First-principles data

Q: What does r2SCAN meta-GGA give for RuTe₄Zr (space group P2₁/m)?
A: The magnetic moment is 0.00 μB/formula unit.

Q: What does DFT (PBE) give for LuNaTe₂ (space group R3̄m)?
A: The magnetic moment is 0.00 μB/formula unit.

Task: estimate the TM result for CoPd5 (space group Cmmm).
Answer: magnetic moment 3.75 μB/formula unit

Task: estimate the r2SCAN meta-GGA result for NaScF4 (space group I41/amd).
Answer: magnetic moment 0.00 μB/formula unit

Q: What does r2SCAN meta-GGA give for FeZn₂ (space group Cmcm)?
A: The magnetic moment is 2.52 μB/formula unit.

Q: What does r2SCAN meta-GGA give for CoF₆LiZn (space group P4₂nm) (remark: other calculations of this phase find no net moment)?
A: The magnetic moment is 4.00 μB/formula unit.

Q: What does mBEEF give for INpO (space group P4/nmm) (remark: other calculations of this phase find no net moment)?
A: The magnetic moment is 4.00 μB/formula unit.

Task: estimate the DFT (PBE) result for rhenium monocarbide (ReC) (space group Pmma).
Answer: magnetic moment 0.00 μB/formula unit

Task: estimate the HSEsol result for Li₂Se₄SnSr (space group I4̄2m).
Answer: magnetic moment 0.00 μB/formula unit

Task: estimate the r2SCAN meta-GGA result for BaAuF7 (space group P-1).
Answer: magnetic moment 0.00 μB/formula unit

Task: estimate the BLYP result for CrHf₄W (space group P4/mmm) (remark: another spin order may be lower).
Answer: magnetic moment 1.44 μB/formula unit

Q: What does HSE06 hybrid DFT give for Sr3NbFe2O9 (space group P-3m1)?
A: The magnetic moment is 9.0 μB/formula unit.